CrTiGeC (space group No. 164) by r2SCAN -> field gradient's asymmetry (Ge) 0.00, quadrupole coupling size (Ge) 93.7 MHz, highest NQR line (Ge) 15.6 MHz
Y4CoCr3O12 (space group P-1) by r2SCAN+U -> formation energy -3.07 eV/atom
Au2VTa2 (space group No. 139) by r2SCAN -> mean Bader charge (Ta) 0.63 e, mean Bader charge (V) 0.42 e, mean Bader charge (Au) -0.84 e
BeP2 (beryllium diphosphide) (space group No. 15) by HSE06 with spin-orbit coupling where it matters, averaged at 300 K, over all directions -> mean hole mass in HSE06 0.42 mₑ
Sr3K2I8 (space group No. 12) by derived from DFT (r2SCAN) -> band gap of the r2SCAN run from which G0W0 starts 4.67 eV
K2TlC2O6 (space group No. 12) by r2SCAN -> electrons per atom (filled shells, C 2p) 1.4, band centre from the Fermi level (filled shells, C 2p) -6.57 eV, electrons per atom (filled shells, O 2p) 4.8, band centre from the Fermi level (filled shells, O 2p) -3.77 eV
melt-quenched amorphous BaO-Al2O3-HfO2 (30.3 mol% HfO2 and 21.2 mol% Al2O3, balance BaO) by r2SCAN with HSE06's shift (remark: a learned potential made the glass) -> calculated Tauc gap 5.376 eV, refractive index at 633 nm 1.803
ZnSiO3 (zinc metasilicate) (space group No. 72), positive charge carriers (holes) by r2SCAN + spin-orbit coupling (remark: The holes are so heavy that they may hop rather than move in bands, which the calculation assumes) -> highest power factor over relaxation time (300 K) 9.4 ×10¹⁰ W/(m K² s), highest power factor over relaxation time (600 K) 12 ×10¹⁰ W/(m K² s), highest power factor over relaxation time (900 K) 14 ×10¹⁰ W/(m K² s)
Ag5B2F12 (space group No. 2) by r2SCAN -> distance to the next valence band of its spin 0.03 eV
MoTaMnO6 (space group No. 102) by r2SCAN+U -> gap slope with pressure -35.9 meV/GPa, calculated gap slope with log volume 6.71 eV, calculated least direct gap slope with log volume 6.86 eV, log moment slope with log volume 0.15, hydrostatic bulk modulus 187 GPa
Sc7V9O24 (space group P1) by r2SCAN+U -> magnetic moment 0.45 μB/atom
ZnCuSc2 (space group No. 123) by r2SCAN -> permittivity at 633 nm (ε1) -0.20, permittivity at 633 nm (ε2) 11
wurtz-stannite Cu2MgSiS4, Sr at the Mg position, 1-in-4 replacement by SevenNet-0 (machine-learned potential) -> substitution energy -1.08 eV
Sr2Cr2F10·H2O (space group Cmce) by r2SCAN+U -> field gradient Vzz (O) -13.4 ×10²¹ V/m², field gradient's asymmetry (O) 0.60, quadrupole coupling size (O) 8.29 MHz, highest NQR line (O) 2.34 MHz, field gradient Vzz (H) 3.22 ×10²¹ V/m², field gradient's asymmetry (H) 0.14
GaMgPr (space group No. 189) by r2SCAN -> formation energy -0.55 eV/atom
RhIr2 (space group No. 139), (101) surface plane, slab thickness = 10.5 Å by PBEsol -> work function 5.13 eV